Simulation summary

Calculations on orthorhombic S2Br2 (disulfur dibromide) [Aea2, No. 41] with r2SCAN+rVV10 yield a total spin moment of 0.00 μB per formula unit.
Calculations on rhombohedral Sr2FeAuO6 [R-3, No. 148] with rev-vdW-DF2 (remark: not the ground state) yield a magnetic moment of 3.60 μB per formula unit.
Calculations on rhombohedral MnCO3 (manganese(II) carbonate) [R32, No. 155] with r2SCAN+U yield a net magnetic moment of 0.00 μB per formula unit.
Calculations on orthorhombic CrCoAs2 [Pmc21, No. 26] with DFT (PBEsol) (remark: another spin order may be lower) yield a total spin moment per formula unit of 1.48 μB.
Calculations on orthorhombic BaAg2Au3 [Cmcm, No. 63] with r2SCAN meta-GGA yield a total magnetic moment per formula unit of 0.00 μB.
With r2SCAN+rVV10, we obtain for rhombohedral AuAlS2 [R-3m, No. 166] a net magnetic moment per f.u. of 0.00 Bohr magnetons.
With HSE06 hybrid DFT, we obtain for monoclinic AgCo(SeO3)2 [P21/c, No. 14] a magnetic moment of 4.0 μB/formula unit.
With r2SCAN meta-GGA, we obtain for Sr3MnNi2O9 [P-3m1] (remark: another spin order may be lower) a total spin moment of 5.74 μB/formula unit.